tetragonal Sn3InPd4Y2 [P-4m2]
functional: DFT (r2SCAN)
energy above hull (E_hull): 69 meV per atom
cohesive energy of the solid: 4.43 eV/atom
density of states at the Fermi level: 0.48 per eV per atom
bare Sommerfeld coefficient: 11.3 mJ/(mol K²)
density: 8.30 g/cm^3
E_form (SOC): -0.746 eV/atom

monoclinic MgPSe2S [C2/m]
functional: r2SCAN+rVV10
constant-volume heat capacity at 50 K: 29.5 J/(mol K)
constant-volume heat capacity at 100 K: 64.5 J/(mol K)
constant-volume heat capacity at 200 K: 97.5 J/(mol K)
constant-volume heat capacity at 298 K: 110.0 J/(mol K)
constant-volume heat capacity at 600 K: 120.5 J/(mol K)
constant-volume heat capacity at 1000 K: 123.0 J/(mol K)

trigonal PtBa6N [P-31m]
functional: r2SCAN+rVV10
energy above hull (E_hull): 76 meV per atom
cohesive energy of the solid: 3.47 eV/atom
density of states at the Fermi level: 0.59 per eV per atom
bare Sommerfeld coefficient: 11.04 mJ/(mol K²)
density: 4.35 g/cm^3
E_form (SOC): -0.413 eV/atom

tetragonal SnNbZr2 [P4/mmm]
functional: DFT (r2SCAN)
energy above hull (E_hull): 82 meV per atom
cohesive energy of the solid: 5.61 eV/atom
density of states at the Fermi level: 0.73 per eV per atom
bare Sommerfeld coefficient: 6.84 mJ/(mol K²)
density: 7.82 g/cm^3
E_form (SOC): -0.341 eV/atom

orthorhombic Zn3PdLa3 [Imm2]
functional: DFT (r2SCAN)
energy above hull (E_hull): 37 meV per atom
cohesive energy of the solid: 3.37 eV/atom
density of states at the Fermi level: 0.97 per eV per atom
bare Sommerfeld coefficient: 15.96 mJ/(mol K²)
density: 6.77 g/cm^3

orthorhombic VSr3O6 [Cmc2_1]
functional: DFT (r2SCAN)
constant-volume heat capacity at 50 K: 47 J/(mol K)
constant-volume heat capacity at 100 K: 106 J/(mol K)
constant-volume heat capacity at 200 K: 172 J/(mol K)
constant-volume heat capacity at 298 K: 202 J/(mol K)
constant-volume heat capacity at 600 K: 234 J/(mol K)
constant-volume heat capacity at 1000 K: 243 J/(mol K)

tetragonal Ir2HfSc [P4/mmm]
functional: DFT (r2SCAN)
energy above hull (E_hull): 30 meV per atom
cohesive energy of the solid: 7.22 eV/atom
density of states at the Fermi level: 0.41 per eV per atom
bare Sommerfeld coefficient: 3.88 mJ/(mol K²)
density: 14.8 g/cm^3
E_form (SOC): -1.049 eV/atom

orthorhombic aluminum thiophosphate (AlPS4) [I222]
functional: r2SCAN+rVV10
lattice vibrational entropy at 50 K: 22.8 J/(mol K)
lattice vibrational entropy at 100 K: 55.8 J/(mol K)
lattice vibrational entropy at 200 K: 113.4 J/(mol K)
lattice vibrational entropy at 298 K: 158.4 J/(mol K)
lattice vibrational entropy at 600 K: 252.0 J/(mol K)
lattice vibrational entropy at 1000 K: 325.8 J/(mol K)

orthorhombic Mn6ZrGe6 [Immm]
functional: DFT (r2SCAN)
energy above hull (E_hull): 21 meV per atom
cohesive energy of the solid: 3.98 eV/atom
density of states at the Fermi level: 0.35 per eV per atom
bare Sommerfeld coefficient: 10.8 mJ/(mol K²)
density: 7.69 g/cm^3

monoclinic Cd2Ge2Sb3N [C2]
functional: r2SCAN, harmonic
ratio of the frequencies just above and just below the lowest phonon gap in r2SCAN (1 for a gapless spectrum): 1.07
phonon zero-point energy computed with the r2SCAN functional: 31.8 meV per atom
S_vib(298 K, r2SCAN): 308.8 J/(mol K)

rhombohedral Ag2Pd7La3 [R-3m]
functional: DFT (r2SCAN)
energy above hull (E_hull): 37 meV per atom
cohesive energy of the solid: 4.52 eV/atom
density of states at the Fermi level: 0.48 per eV per atom
bare Sommerfeld coefficient: 13.6 mJ/(mol K²)
density: 9.68 g/cm^3

tetragonal RhLi4H4 [I4/m]
functional: DFT (r2SCAN)
energy above hull (E_hull): 0.0 meV per atom
cohesive energy of the solid: 2.80 eV/atom
density of states at the Fermi level: 0.13 per eV per atom
bare Sommerfeld coefficient: 2.61 mJ/(mol K²)
density: 2.81 g/cm^3
measured: density 2.707 g/cm³ (tetragonal, single crystal, single-crystal X-ray diffraction)

orthorhombic PdZrSi [Pnma]
functional: DFT (r2SCAN)
constant-volume heat capacity at 50 K: 14.4 J/(mol K)
constant-volume heat capacity at 100 K: 39.0 J/(mol K)
constant-volume heat capacity at 200 K: 60.9 J/(mol K)
constant-volume heat capacity at 298 K: 67.8 J/(mol K)
constant-volume heat capacity at 600 K: 72.9 J/(mol K)
constant-volume heat capacity at 1000 K: 74.1 J/(mol K)

CaP [P-62m]
functional: DFT (r2SCAN)
constant-volume heat capacity at 50 K: 8.0 J/(mol K)
constant-volume heat capacity at 100 K: 25.6 J/(mol K)
constant-volume heat capacity at 200 K: 40.8 J/(mol K)
constant-volume heat capacity at 298 K: 45.4 J/(mol K)
constant-volume heat capacity at 600 K: 48.6 J/(mol K)
constant-volume heat capacity at 1000 K: 49.4 J/(mol K)

monoclinic ScCu2S3 [C2/m]
functional: DFT (r2SCAN)
energy above hull (E_hull): 91 meV per atom
cohesive energy of the solid: 4.45 eV/atom
density of states at the Fermi level: 0.58 per eV per atom
bare Sommerfeld coefficient: 8.22 mJ/(mol K²)
density: 4.01 g/cm^3

tetragonal CuMnCaGe2 [I-4m2]
functional: DFT (r2SCAN)
energy above hull (E_hull): 13 meV per atom
cohesive energy of the solid: 3.85 eV/atom
density of states at the Fermi level: 0.21 per eV per atom
bare Sommerfeld coefficient: 2.45 mJ/(mol K²)
density: 5.54 g/cm^3

tetragonal Au4Ca4Ba [P4_2/n]
functional: DFT (r2SCAN)
energy above hull (E_hull): 96 meV per atom
cohesive energy of the solid: 3.37 eV/atom
density of states at the Fermi level: 0.73 per eV per atom
bare Sommerfeld coefficient: 15.48 mJ/(mol K²)
density: 6.34 g/cm^3
E_form (SOC): -0.699 eV/atom

orthorhombic PtNi5Mn2 [Pbam]
functional: DFT (r2SCAN)
energy above hull (E_hull): 18 meV per atom
cohesive energy of the solid: 4.70 eV/atom
density of states at the Fermi level: 0.43 per eV per atom
bare Sommerfeld coefficient: 8.00 mJ/(mol K²)
density: 10.45 g/cm^3
E_form (SOC): -0.271 eV/atom

monoclinic barium vanadium sulfide (BaVS3) [Cc]
functional: DFT (r2SCAN)
constant-volume heat capacity at 50 K: 37.0 J/(mol K)
constant-volume heat capacity at 100 K: 70.5 J/(mol K)
constant-volume heat capacity at 200 K: 102.0 J/(mol K)
constant-volume heat capacity at 298 K: 113.0 J/(mol K)
constant-volume heat capacity at 600 K: 121.5 J/(mol K)
constant-volume heat capacity at 1000 K: 123.5 J/(mol K)

cubic W4NbSc [F-43m]
functional: DFT (r2SCAN)
energy above hull (E_hull): 59 meV per atom
cohesive energy of the solid: 7.04 eV/atom
density of states at the Fermi level: 0.34 per eV per atom
bare Sommerfeld coefficient: 4.80 mJ/(mol K²)
density: 13.56 g/cm^3
E_form (SOC): 0.028 eV/atom

monoclinic Ga4In2Ca3 [C2/m]
functional: DFT (r2SCAN)
energy above hull (E_hull): 69 meV per atom
cohesive energy of the solid: 3.02 eV/atom
density of states at the Fermi level: 0.37 per eV per atom
bare Sommerfeld coefficient: 7.92 mJ/(mol K²)
density: 4.87 g/cm^3

monoclinic Al7Pt4Sc3 [C2/m]
functional: DFT (r2SCAN)
energy above hull (E_hull): 56 meV per atom
cohesive energy of the solid: 5.31 eV/atom
density of states at the Fermi level: 0.44 per eV per atom
bare Sommerfeld coefficient: 14.6 mJ/(mol K²)
density: 7.71 g/cm^3
E_form (SOC): -1.020 eV/atom

orthorhombic ZnCu2Ni6 [Fmmm]
functional: PBEsol+DMFT
Sommerfeld constant: 68.031 mJ/(mol K²)

tetragonal Pt6MoMg [P4/mmm]
functional: DFT (r2SCAN)
energy above hull (E_hull): 1 meV per atom
cohesive energy of the solid: 5.66 eV/atom
density of states at the Fermi level: 0.52 per eV per atom
bare Sommerfeld coefficient: 9.92 mJ/(mol K²)
density: 17.62 g/cm^3
E_form (SOC): -0.462 eV/atom

V5Se4 [I4/m]
functional: PBEsol+DMFT
Sommerfeld constant: 24.795 mJ/(mol K²)

tetragonal CoIrGe4 [P4/mmm]
functional: PBEsol+DMFT
Sommerfeld constant: 5.976 mJ/(mol K²)

SnGeS3 [P21/m]
functional: r2SCAN+rVV10, harmonic
ratio of the frequencies just above and just below the lowest phonon gap in r2SCAN (1 for a gapless spectrum): 1.09
phonon zero-point energy computed with the r2SCAN functional: 37.5 meV per atom
S_vib(298 K, r2SCAN): 161.5 J/(mol K)

Pt4NiAl2Co3 [Amm2]
functional: PBEsol+DMFT
Sommerfeld constant: 168.8 mJ/(mol K²)

tetragonal Zn4Au3Mn [I4/mmm]
functional: DFT (r2SCAN)
energy above hull (E_hull): 28 meV per atom
cohesive energy of the solid: 2.63 eV/atom
density of states at the Fermi level: 0.22 per eV per atom
bare Sommerfeld coefficient: 4.08 mJ/(mol K²)
density: 12.24 g/cm^3
E_form (SOC): -0.216 eV/atom

cubic InIr2Sc [Fm-3m]
functional: DFT (PBEsol)
lowest zone-center optical phonon frequency (negative if imaginary): 136.8 cm⁻¹
orientation-averaged linear thermal expansion coefficient αL(300 K): 8.361 ppm/K
Grüneisen parameter at 300 K: 2.036
constant-pressure heat capacity (Cp) at 300 K: 96.20 J/(mol K)
standard entropy at 298.15 K: 138.04 J/(mol K)

cubic Al3Co3Si4 [Im-3m]
functional: DFT (r2SCAN)
constant-volume heat capacity at 50 K: 22 J/(mol K)
constant-volume heat capacity at 100 K: 91 J/(mol K)
constant-volume heat capacity at 200 K: 181 J/(mol K)
constant-volume heat capacity at 298 K: 214 J/(mol K)
constant-volume heat capacity at 600 K: 240 J/(mol K)
constant-volume heat capacity at 1000 K: 246 J/(mol K)

amorphous aluminum barium boron oxynitride (Ba/(Al+Ba+B) = 0.22, B/(Al+Ba+B) = 0.05, N/(N+O) = 0.47)
functional: r2SCAN+rVV10
remark: a learned potential made the glass
vibrational contribution to the entropy at 300 K: 2.00 k_B per atom
vibrational zero-point energy: 84.1 meV per atom